DFT results

Ca$_6$GaN$_5$ (#193), substitutional carbon on the nitrogen site, site 6g at 0.7 0 0.25; r²SCAN with HSE06 band edges; (1+/0) CTL above the VBM: 0.49 eV; (1+/0) CTL below the CBM: 1.14 eV; (0/1−) CTL above the VBM: 1.47 eV; (0/1−) CTL below the CBM: 0.16 eV
silica (SiO$_2$) (#198); DFT-HSE06; computed bandgap: 7.58 eV; vs experiment: SiO2 (amorphous, fused silica): band gap = 9.0 eV (298 K)
Zr$_2$Nb$_4$Au$_3$C$_3$ (#15); DFT-r2SCAN; resistivity–mean free path product along the worst axis: 27.6 ×10⁻¹⁶ Ω m²
zincblende boron phosphide (#216), p-type conduction; HSE06 with spin–orbit coupling; Seebeck coefficient at 600 K and a carrier concentration of 1e+18 cm⁻³: 606 uV/K; Seebeck coefficient at 600 K and a carrier concentration of 1e+19 cm⁻³: 409 uV/K; Seebeck coefficient at 600 K and a carrier concentration of 1e+20 cm⁻³: 219 uV/K; Seebeck coefficient at 600 K and a carrier concentration of 1e+21 cm⁻³: 71 uV/K
Ni2AuCuIn8 (P422), +2.25% shear strain between [001] and [110]; DFT (LDA); average DOS within approximately ±0.4 eV of the Fermi level: 0.428 states/eV per atom
YbZr2F11 (Ibam); DFT-r2SCAN; Yb 5d electron count per atom (filled states): 0.9; occupied Yb 5d band centre relative to the VBM: -3.51 eV; Yb 4f electron count per atom (filled states): 13; occupied Yb 4f band centre relative to the VBM: -1.01 eV; Zr 4d electron count per atom (filled states): 1.4; occupied Zr 4d band centre relative to the VBM: -4.11 eV
CuScOS (#166); DFT-r2SCAN; square root of the c-axis mean-square displacement (MSD) of Cu at 298 K: 0.117 angstrom; rms displacement of Cu perpendicular to c at 298 K: 0.111 angstrom; square root of the c-axis mean-square displacement (MSD) of Sc at 298 K: 0.072 angstrom; rms displacement of Sc perpendicular to c at 298 K: 0.072 angstrom; square root of the c-axis mean-square displacement (MSD) of O at 298 K: 0.072 angstrom; rms displacement of O perpendicular to c at 298 K: 0.079 angstrom
PdCd$_2$Cu$_2$Au$_2$ (#25), 1 + 1 superlattice; PET-MAD-S 1.6 (machine-learned potential); average volume per atom: 17.5 A^3/atom
pyrite-type magnesium ditelluride; HSE06 with spin–orbit coupling; undoped electrical conductivity over relaxation time at 900 K: 0.00026 ×10¹⁸ per Ω m s
W2FeSn (P2/m); DFT-r2SCAN; average volume per atom: 17.1 A^3/atom
Sr3Au2Sb2 (C2/m); r²SCAN+rVV10; density of states at the Fermi level: 0.43 per eV per atom
Ti$_2$MnPd$_9$ (#123); DFT-r2SCAN; ΔH$_f$: -0.58 eV atom⁻¹
CsHg$_2$InSe$_4$ (#23); DFT-HSE06; ΔH$_f$: -0.69 eV atom⁻¹
Si0.4375Ge0.5625/Si0.90625Ge0.0625Sn0.03125 on Si0.25Ge0.75(001); HSE06 with spin–orbit coupling; conduction band offset E$_c$(Si$_{0.90625}$Ge$_{0.0625}$Sn$_{0.03125}$) − E$_c$(Si$_{0.4375}$Ge$_{0.5625}$): -0.379 eV; valence band offset E$_v$(Si$_{0.4375}$Ge$_{0.5625}$) − E$_v$(Si$_{0.90625}$Ge$_{0.0625}$Sn$_{0.03125}$): 0.206 eV; computed energy gap of Si$_{0.4375}$Ge$_{0.5625}$: 0.855 eV; computed energy gap of Si$_{0.90625}$Ge$_{0.0625}$Sn$_{0.03125}$: 0.682 eV
Hf$_2$BeB$_3$ (#191); DFT-r2SCAN; ΔH$_f$: -0.89 eV atom⁻¹
NbCr$_2$Pt$_8$ (#71); DFT-r2SCAN; mean Nb Bader volume: 11.2 Å³; mean Cr Bader volume: 10.2 Å³; mean Pt Bader volume: 17.8 Å³